## Cs4Re6(CN)4S9 [P-1], (11-1) surface, ending in 2 N (out of CsN2S2) over Cs (out of Cs2S2), 2 C, CsS2 (out of Cs2S2), 2 S, 2 Re, CsS2 (out of CsN2S2) and CsN2S2, from the bulk band edges
r2SCAN+rVV10 results
CBM depth below vacuum: 3.4 eV

## BeAg2SnTe4(100) surface [I-42m, #121], 15.1 Å slab
GGA-PBEsol results
CBM depth below vacuum: 4.6 eV